{"compound": "cesium rhodium vanadium sulfide (Cs2RhVS4)", "space_group": "No. 70", "method": "r2SCAN+rVV10 shifted to the HSE06 gap", "calculated optical absorption onset relative to Eg [eV]": 0.01, "ideal solar cell efficiency for a 0.5 μm thick absorber with direct absorption only [%]": 31.0}